GaSb, doped with 10^20.7 cm⁻³ Zn and 10^19.7 cm⁻³ Te, grown at 700 °C with anion share 0.85 by VASP (PBEsol) → acceptor level E_A 0.0105 eV, log10 of the solubility limit in cm⁻³ 20.81
10^15 cm⁻³ Zn-doped CuI from growth at 200 °C and anion share 0.85 by HSE (33% exact exchange) with PBEsol spin-orbit shift → acceptor level E_A 0.150 eV
10^17 cm⁻³ Na-doped SnO from growth at 450 °C and anion share 0 by VASP (PBEsol with hybrid band edges) → acceptor level E_A 0.0606 eV
cadmium-doped silicon grown at 650 °C with a dopant concentration of 10^20.4 cm⁻³ by our DFT code (r2SCAN) → acceptor level E_A 0.150 eV, supersaturation in energy terms 1.91 eV
CuInSe2, doped with 10^19 cm⁻³ Cd, grown at 850 °C with anion share 1 and copper share 1 by our DFT code (r2SCAN) → acceptor level E_A 0.0386 eV
c-GaN with 10^16.7 cm⁻³ of Mg incorporated during growth (1400 °C, anion share 0.9, 10^−2 bar hydrogen) and a subsequent anneal at 800 °C by VASP (PBEsol with hybrid band edges) (remark: hydrogen from H2 or its compound with the anion, whichever gives it the lower chemical potential) → acceptor level E_A 0.127 eV
silicon–germanium with 47% germanium content, grown at 900 °C and doped with gallium to 10^20.18 atoms/cm³ by HSE (25% exact exchange in Si, 33% in Ge) → acceptor level E_A 0.0318 eV
CuScO2, doped with 10^19.6 cm⁻³ Ca, grown at 350 °C with anion share 1 and copper share 1 by our DFT code (r2SCAN) → acceptor level E_A 0.256 eV